{"formula": "ordered CdTe0.75S0.25", "sg": "No. 25", "xc": "r²SCAN+rVV10", "shear modulus [GPa]": 14, "Young's modulus [GPa]": 38}
{"formula": "Y4MnSe7", "sg": "No. 8", "xc": "r²SCAN+rVV10", "shear modulus [GPa]": 32.0, "Young's modulus [GPa]": 83.1, "Poisson ratio": 0.30, "density [g/cm³]": 5.38, "hydrostatic bulk modulus [GPa]": 68.2, "universal anisotropy index": 0.36}